Simulation summary

| Formula | Space group | Functional | Remark | Net magnetic moment [μB per formula unit] |
|---|---|---|---|---|
| Pt11Ge6 | C222 | r²SCAN | - | 0.00 |
| CdCl2-type cobalt(II) chloride | - | vdW-DF-cx | in its own antiferromagnetic order | 0.00 |
| Zr2IrN2 | I4/mmm, No. 139 | r²SCAN | the magnetic order is undecided | 0.19 |
| Sr2BN2F | Pnma, No. 62 | r²SCAN | - | 0.00 |
| EuGaSn | P63/mmc, No. 194 | r²SCAN | - | 7.0 |
| SrHfSnS5 | C2/c, No. 15 | r²SCAN | - | 0.00 |
| LiNi2FeO4 | P4122, No. 91 | r²SCAN+U | - | 5.00 |
| SrSb3S3Br5 | P1 | r²SCAN+rVV10 | - | 0.00 |
| BiTeSe | P21/c, No. 14 | r²SCAN | - | 0.00 |
| Ti2Co3Cu | R-3m | mBEEF | doubtful; another spin order may be lower | 1.66 |
| PdPt8 | I4/mmm, No. 139 | r²SCAN | the magnetic order is undecided | 3.10 |
| Li2MgGeSe4 | I-4, No. 82 | r²SCAN | - | 0.00 |
| TiCrMo2C2N2 | P-3m1, No. 164 | GGA-PBEsol | another spin order may be lower | 0.62 |
| NaBC | P63/mmc, No. 194 | r²SCAN | - | 0.00 |
| Pb3Ga4Al6GeO20 | C2/m, No. 12 | r²SCAN | - | 0.00 |
| ZnTaO3F | Pc, No. 7 | r²SCAN+rVV10 | - | 0.00 |